| formula | symmetry | method | result | experimental value |
|---|---|---|---|---|
| Y6RhP2Se3 | C2/m | r2SCAN | maximum ρλ over the transport axes 53.7 ×10⁻¹⁶ Ω m² | - |
| rhombohedral NbNi | R-3m | r2SCAN | enthalpy of formation -0.2 eV per atom | NbNi (phase not stated): formation enthalpy = -45.2 kJ/mol, or -0.234 eV/atom |